First-principles data

crystal  space group  theory  E$_{form}$ [eV atom⁻¹]
C12H9BrO  Cc  r2SCAN+rVV10  0.0